Calculated properties

Crystal  Symmetry  Theory  Mass density [g/cm^3]  ΔE vs. competing phases [meV atom⁻¹]  expt.
tetragonal P4N4Cl8  P-4  r2SCAN+D4  1.87  20  P4N4Cl8 (Pnma): density = 1.98 g/cm³ (298 K)